* barium magnesium zinc phosphide BaMgZn$_{4}$P$_{4}$ [P$\bar{3}$m1]: r2SCAN net magnetic moment 0.00 μB per formula unit
* TmPd4In3 [P4/mmm]: PBE (remark: 4f moments left out) net magnetic moment 0.00 μB per formula unit
* KLiO [P63/mmc]: HSE06 net magnetic moment 0.00 μB per formula unit
* ReW$_{2}$Mo$_{2}$S$_{9}$Te [Cm]: HSEsol (remark: another spin order may be lower) net magnetic moment 1.00 μB per formula unit
* iron distannide (FeSn$_{2}$) [Fmmm]: PW91 net magnetic moment 0.00 μB per formula unit
* Th$_{2}$Zn$_{6}$Y$_{2}$O$_{6}$S$_{7}$ [P$\bar{4}$m2]: r2SCAN net magnetic moment 0.00 μB per formula unit
* CaCu5-type Co$_{5}$La: vdW-DF-C09 net magnetic moment 6.51 μB per formula unit
* potassium yttrium telluride KYTe$_{2}$ [R$\bar{3}$m]: PBE net magnetic moment 0.00 μB per formula unit
* Ti-Be compound Ti$_{2}$Be$_{17}$ [R$\bar{3}$m]: r2SCAN net magnetic moment 0.00 μB per formula unit
* Ti2Zn2GaAl3 [Cmmm]: r2SCAN net magnetic moment 0.00 μB per formula unit
* Li3HfSnN3 [P3m1]: r2SCAN+rVV10 net magnetic moment 0.00 μB per formula unit
* La2FeCrO6 [P21/c]: r2SCAN+U net magnetic moment 0.00 μB per formula unit
* zinc vanadium oxide ZnV$_{7}$O$_{12}$ [P1]: r2SCAN+U (remark: the magnetic order is undecided) net magnetic moment 13.0 μB per formula unit
* lanthanum iron nitride LaFeN$_{2}$ [P3$_{1}$21]: PBEsol (remark: other calculations of this phase find no net moment) net magnetic moment 0.69 μB per formula unit
* Zr-Cu-Zn compound Zr$_{3}$CuZn$_{3}$ [Imm2]: r2SCAN net magnetic moment 1.69 μB per formula unit
* Cd4Te3Se [P-43m]: r2SCAN+rVV10 net magnetic moment 0.00 μB per formula unit
* zirconium cobalt silicide ZrCo$_{2}$Si$_{2}$ [I4/mmm]: r2SCAN net magnetic moment 0.00 μB per formula unit
* SrLaMgRuO6 [Pc]: r2SCAN net magnetic moment 0.00 μB per formula unit
* TiRe4Si5 [Cmmm]: r2SCAN net magnetic moment 0.00 μB per formula unit
* cobalt nickel silicide Co$_{2}$NiSi$_{2}$ [P3m1]: r2SCAN (remark: another spin order may be lower) net magnetic moment 1.53 μB per formula unit
* LiY2Ti2O5S2 [Immm]: r2SCAN (remark: the magnetic order is undecided) net magnetic moment 0.79 μB per formula unit
* L12 PtNi$_{3}$ [Pm$\bar{3}$m]: r2SCAN net magnetic moment 2.85 μB per formula unit
* MnPtAuZn [I-4m2]: r2SCAN net magnetic moment 0.00 μB per formula unit
* lutetium oxychloride (LuOCl) [P2$_{1}$3]: r2SCAN net magnetic moment 0.00 μB per formula unit